Computed values

| compound | symmetry | functional | result |
|---|---|---|---|
| Li6SnSi2F18 | P3, no. 143 | GGA-PBEsol | cell volume V (Z = 1) 282.2 Å³ |
| Ba4Hf3O10 | I4/mmm, no. 139 | r2SCAN+rVV10 | volume of the conventional unit cell 520.5 Å³; number of formula units Z 2 |
| Zr4CN3 | Cmmm, no. 65 | HSE | conventional cell volume (Z = 2) 194.1 Å³ |
| AcScO2S | P4mm, no. 99 | r²SCAN | unit-cell volume 96.45 Å³; number of formula units Z 1 |
| NaSnF2Br | P2_1/m, no. 11 | HSE | volume of the unit cell (Z = 2) 212.9 Å³ |
| Mo2CH | P4/mmm, no. 123 | r²SCAN | conventional cell volume (Z = 1) 38.52 Å³; volume per atom 9.630 Å³ |
| ordered Zr0.5Ti0.5Ge | Pmma, no. 51 | GGA-PBE | unit-cell volume 144.7 Å³; number of atoms in the cell 8 |
| CsLaNb2O7 | P4/mmm | GGA-PBE | unit cell volume 177.1 Å³; number of atoms in the cell 11 |
| WRu8 | I4/mmm, no. 139 | MACE-MPA-0 (machine-learned potential) | unit cell volume (18 atoms) 257.1 Å³; volume per atom 14.28 Å³ |
| Li2GeMoN4 | I-4, no. 82 | r2SCAN+rVV10 | cell volume 187.3 Å³; number of atoms in the cell 16; volume per atom 11.71 Å³ |
| MnFe2Pt2Ni5 | P4/mmm | GGA-PBEsol | conventional cell volume 118.6 Å³; number of formula units Z 1 |
| SiC | P4_2/mnm, no. 136 | r²SCAN | unit cell volume 86.05 Å³; number of formula units Z 4 |
| Zn3IO6 | R3, no. 146 | r²SCAN | cell volume (hexagonal axes, 60 atoms) 715.8 Å³; volume per atom 11.93 Å³ |
| In4Al2N3As3 | P3m1, no. 156 | MACE-MPA-0 (machine-learned potential) | unit-cell volume 240.1 Å³; number of formula units Z 1 |
| SiO2 | Cc, no. 9 | non-SCC DFTB (tight binding) | cell volume V 343.3 Å³; number of atoms in the cell 24 |
| La20Ag3AuS32 | I-4, no. 82 | r2SCANh | cell volume V 2662 Å³; number of formula units Z 2; volume per atom 23.77 Å³ |